Calculated properties

## zircon-type ZrSiO₄, hole carriers
PBEsol on HSE06 bands results
remark: Along at least one direction, the mobility isn't converged
drift mobility at 300 K: 10 cm²/(V s)
weighted mobility at 300 K: 70 cm²/(V s)
diffusion coefficient at 300 K: 0.26 cm²/s
momentum relaxation time at 300 K: 13 fs
conductivity mass at 300 K: 2.4 m_e
density of states mass of all valleys at 300 K: 3.6 m_e

## stibnite antimony trisulfide, hole carriers
PBEsol on HSE06 bands + SOC results
drift mobility at 300 K: 43 cm²/(V s)
weighted mobility at 300 K: 23 cm²/(V s)
diffusion coefficient at 300 K: 1.1 cm²/s
momentum relaxation time at 300 K: 19 fs
acoustic branches share of resistance to nearest 5 percent: 5
conductivity mass at 300 K: 0.76 m_e

## tetragonal ZrO₂ (zirconia) in P4₂/nmc, No. 137, hole carriers
PBEsol on HSE06 bands + SOC results
remark: The mobility isn't shown to be converged with the carriers' mesh of wavevectors; At their thermal speed the carriers would travel less than 0.5 nm between collisions, so transport in bands, which the calculation assumes, doesn't hold
drift mobility at 300 K (a): 2.3 cm²/(V s)
drift mobility at 300 K (c): 6.2 cm²/(V s)